First-principles data

Compound	Symmetry	Method	Result
Nd2NCl3	Pbcn, No. 60	r2SCAN	V_zz(N) -0.91 ×10²¹ V/m²; EFG asymmetry (N) 0.43; modulus of the nitrogen nuclear quadrupole coupling e²Qq/h 0.452 MHz; highest-frequency N NQR line 0.388 MHz
Ba3InB9O18	P63/m, No. 176	r2SCAN	V_zz(In) -2.98 ×10²¹ V/m²; EFG asymmetry (In) 0.00; modulus of the indium nuclear quadrupole coupling e²Qq/h 55.6 MHz; highest-frequency In NQR line 9.27 MHz
K3TlBi2Se6	C2/m, No. 12	r2SCAN+rVV10	V_zz(Tl) 2.26 ×10²¹ V/m²; EFG asymmetry (Tl) 0.01; V_zz(Bi) 1.38 ×10²¹ V/m²; EFG asymmetry (Bi) 0.06; modulus of the bismuth nuclear quadrupole coupling e²Qq/h 14.1 MHz; highest-frequency Bi NQR line 2.35 MHz
SrRuGe3	I4mm, No. 107	r2SCAN	V_zz(Sr) 1.37 ×10²¹ V/m²; EFG asymmetry (Sr) 0.00; modulus of the strontium nuclear quadrupole coupling e²Qq/h 10.1 MHz; highest-frequency Sr NQR line 1.69 MHz; V_zz(Ru) 3.31 ×10²¹ V/m²; EFG asymmetry (Ru) 0.00
Ag5Sn	C2, No. 5	r2SCAN	V_zz(Sn) -1.51 ×10²¹ V/m²; EFG asymmetry (Sn) 0.19
Pd8In2Al	Immm, No. 71	r2SCAN	V_zz(In) -3.79 ×10²¹ V/m²; EFG asymmetry (In) 0.23; modulus of the indium nuclear quadrupole coupling e²Qq/h 70.7 MHz; highest-frequency In NQR line 11.7 MHz; V_zz(Al) 1.96 ×10²¹ V/m²; EFG asymmetry (Al) 0.32
Sr2Ag3Zn2	C2/m, No. 12	r2SCAN	V_zz(Sr) 3.51 ×10²¹ V/m²; EFG asymmetry (Sr) 0.81; modulus of the strontium nuclear quadrupole coupling e²Qq/h 25.9 MHz; highest-frequency Sr NQR line 4.08 MHz; V_zz(Zn) 5.09 ×10²¹ V/m²; EFG asymmetry (Zn) 0.03
NiSb2O6 (nickel antimonate)	P42/mnm, No. 136	r2SCAN+U	V_zz(Ni) -1.65 ×10²¹ V/m²; EFG asymmetry (Ni) 0.04; modulus of the nickel nuclear quadrupole coupling e²Qq/h 6.46 MHz; highest-frequency Ni NQR line 3.23 MHz; V_zz(Sb) -4.50 ×10²¹ V/m²; EFG asymmetry (Sb) 0.20
TlUO3F	P21/m, No. 11	r2SCAN	V_zz(Tl) -2.62 ×10²¹ V/m²; EFG asymmetry (Tl) 0.40; V_zz(U) 53.1 ×10²¹ V/m²; EFG asymmetry (U) 0.03; V_zz(F) -3.19 ×10²¹ V/m²; EFG asymmetry (F) 0.94
Ba2AgGa	R3m	r2SCAN+rVV10	V_zz(Ag) 15.5 ×10²¹ V/m²; EFG asymmetry (Ag) 0.00
Cr2PaMoO8	C2, No. 5	r2SCAN+U	V_zz(Mo) -12.0 ×10²¹ V/m²; EFG asymmetry (Mo) 0.77; modulus of the molybdenum nuclear quadrupole coupling e²Qq/h 6.41 MHz; highest-frequency Mo NQR line 1.76 MHz
La6Sn3O2	I4/mmm, No. 139	r2SCAN	V_zz(O) -0.36 ×10²¹ V/m²; EFG asymmetry (O) 0.00; modulus of the oxygen nuclear quadrupole coupling e²Qq/h 0.226 MHz; highest-frequency O NQR line 0.068 MHz